Calculated properties

Nb3MoAl2C2 in P3m1 by PBEsol → cell volume V (Z = 1) 112.0 Å³, volume per atom 13.99 Å³
GeSiC2 in P-4m2 by r2SCAN → cell volume V 44.40 Å³, number of formula units Z 1
YO(OH) in Pmn21 by r²SCAN+rVV10 → cell volume V (8 atoms) 85.76 Å³, volume per atom 10.72 Å³
trigonal In2NP in P3m1 by PBE+D3 → cell volume V (4 atoms) 83.19 Å³
TiFeGe in Pnma by r2SCAN → cell volume V 171.5 Å³, number of formula units Z 4, volume per atom 14.29 Å³
orthorhombic Mg3HgS3Te in Pmm2 by r2SCAN → cell volume V 205.7 Å³, number of formula units Z 1
hexagonal KS (dipotassium disulfide) in P63/mmc by AM05 → cell volume V 245.0 Å³, number of atoms in the cell 8
Ta3MoSe6Te2 in Pmm2 by r²SCAN+D3(BJ) → cell volume V 278.0 Å³, number of atoms in the cell 12
LaZn5 in P6/mmm by PET-OMAD-S (machine-learned potential) → cell volume V (6 atoms) 104.1 Å³
orthorhombic CaZrS3 (calcium zirconium sulfide) in Pnma by HSE06+D3 → cell volume V 411.4 Å³, number of formula units Z 4
triclinic RbSbF5 in P1 by r2SCAN → cell volume V 253.7 Å³, number of formula units Z 2
rock-salt magnesium sulphide by PBE → cell volume V (8 atoms) 142.5 Å³
monoclinic Hg3In3As2PSe3 in Cm by PET-OMat-S (machine-learned potential) → cell volume V (Z = 2) 710.7 Å³
Rb2TeI6 in Fm-3m by PBE0 → cell volume V (Z = 4) 1650 Å³
orthorhombic BiMoN3 in Cmcm by r2SCAN → cell volume V (20 atoms) 291.7 Å³
trigonal MgSb2O6 (magnesium antimonate) in P-31m by r2SCAN → cell volume V (9 atoms) 104.7 Å³